Computed values

## a-Hf$_{0.9}$Al$_{0.1}$O$_{1.19}$N$_{0.51}$/GaP interface
r2SCAN with hybrid band edges results
remark: a learned potential made the glass; this method failed its lab check
electron injection barrier: 0.729 eV
hole injection barrier: 1.415 eV

## MgAu3In5 [C2/c]
r²SCAN results
density of states at the Fermi level: 0.33 per eV per atom

## monoclinic Cu$_2$Br$_3$Cl [Pm]
HSE06+D3(BJ) results
remark: doubtful
E$_f$: -0.62 eV/atom

## TiIr [P4/mmm]
PBEsol+DMFT results
largest long-lived d-shell local moment in the paramagnetic state: 0.125 μB
maximum equal-time d-shell moment: 1.573 μB
quasiparticle mass enhancement: 1.124

## Ba4Fe2Se4I5 [I4/m]
r²SCAN results
bulk modulus K: 27 GPa

## tetragonal Ca$_5$Au$_2$Ga [I4/mcm]
r²SCAN results
unscreened Drude plasma frequency ħω_p: 2.59 eV
lowest-energy plasmon: 10.55 eV
plasmonic quality factor −ε$_1$/ε$_2$ at 633 nm: 0.78
opaque-surface solar absorptance α$_{sol}$: 34 %
daylight transmission at 10 nm thickness: 38 %
spectral extent of optical hyperbolicity: 0.00 eV

## monoclinic K$_3$LiIrO$_4$ [C2/c]
r²SCAN results
average vibrational frequency of the potassium atoms: 130 cm⁻¹
average vibrational frequency of the lithium atoms: 484 cm⁻¹
average vibrational frequency of the iridium atoms: 148 cm⁻¹
average vibrational frequency of the oxygen atoms: 386 cm⁻¹

## LiLaSn2 [Cmcm]
r²SCAN results
EFG tensor eigenvalue V$_{zz}$ for Li: 0.03 ×10²¹ V/m²
EFG tensor eigenvalue V$_{zz}$ for La: -3.07 ×10²¹ V/m²
electric field gradient asymmetry η at the lanthanum nucleus: 0.10
absolute value of the nuclear quadrupole coupling constant of lanthanum: 15.3 MHz
highest-frequency La NQR line: 3.27 MHz

## monoclinic Tl$_3$Cu$_3$Ta$_2$S$_8$ [C2]
r2SCAN+rVV10 results
remark: without LO-TO splitting
highest phonon wavenumber at q = 0 (without LO–TO splitting): 438 cm⁻¹

## tetragonal CaAu$_5$Zn [I-4m2]
r²SCAN results
volume per atom: 18.9 Å³ per atom

## monoclinic Cu$_2$ZnSiTeSe$_3$ [Cm], calculated at 300 K
r²SCAN results
lattice thermal conductivity along the a axis within a single 100 nm grain: 2.6 W/(m·K)
lattice thermal conductivity along the b axis within a single 100 nm grain: 2.5 W/(m·K)
c-axis lattice thermal conductivity of a single 100 nm grain: 2.2 W/(m·K)

## triclinic Cs$_3$CuHf$_2$Te$_{10}$ [P-1]
r2SCAN+rVV10 results
calculated minimum direct band gap with spin-orbit coupling: 1.32 eV

## V6Mn7 [R-3m]
r²SCAN results
volume per atom: 12.8 Å³ per atom

## tetragonal Mg$_9$In$_2$Sn [P4/mmm], neutral In vacancy, 24-atom supercell
r²SCAN results
density of states within about 0.4 eV of the Fermi energy: 0.366 states/eV per atom

## Au2TiIn [Fm-3m]
r²SCAN results
unscreened Drude plasma frequency ħω_p: 3.98 eV
lowest-energy plasmon: 11.21 eV
opaque-surface solar absorptance α$_{sol}$: 45 %
daylight transmission at 10 nm thickness: 19 %
mean ε2 over 800–2500 nm (interband only, no Drude term): 27

## CoPdZn2 [P4/mmm]
r²SCAN results
interband ε$_2$ at 0.5 eV: 39
interband ε$_2$ at 0.75 eV: 28
interband ε$_2$ at 1 eV: 28
interband ε$_2$ at 1.25 eV: 18
interband ε$_2$ at 1.5 eV: 15
interband ε$_2$ at 2 eV: 13